First-principles data

crystal & space group & case & theory & result \\
\hline
Sr$_4$P$_2$Se & #227 & neutral vacancy on the P sublattice, P-rich & r2SCAN+rVV10 & formation energy before relaxation 3.61 eV \\
Rb$_2$MnI$_2$Br$_4$ & #139 & - & r2SCAN+U+rVV10 & on-site magnetic moment m_Mn 3.87 μ_B; on-site magnetic moment m_I -0.19 μ_B; on-site magnetic moment m_Br -0.10 μ_B \\
BaMgSe2 & Pnma & - & r2SCAN+rVV10 & maximum phonon frequency 322 cm^-1; maximum longitudinal phonon frequency at the Gamma point 322 cm^-1; arithmetic mean of the phonon frequencies 136 cm^-1; Debye temperature θ$_D$ from the average phonon frequency 262 K; largest phonon DOS gap 20 cm^-1; E$_{ZPE}$ 25.4 meV/atom \\
CaAgAuSi$_2$ & #119 & - & r2SCAN & width of the hyperbolic frequency range 0.00 eV; average imaginary part of the interband relative permittivity (800–2500 nm) 16 \\
Ba5Bi3 & P63/mcm & - & r2SCAN+rVV10 & cell volume per atom 44 Å³/atom \\
Fe$_4$Sb$_{12}$Te & #204 & - & r2SCAN & magnitude of the Fe spin magnetic moment with spin-orbit coupling 2.02 μ_B \\
BaZn$_3$Sn$_3$ & #166 & - & r2SCAN & per-atom electron population of the occupied Sn(5p) states 3.2; normalized first moment of the occupied Sn 5p projected density of states about E$_F$ -2.27 eV \\
Fe5CoIr6 & C2/m & - & r2SCAN & Bader partial charge averaged over Fe sites 0.77 e; Bader partial charge averaged over Co sites 0.55 e; Bader partial charge averaged over Ir sites -0.73 e \\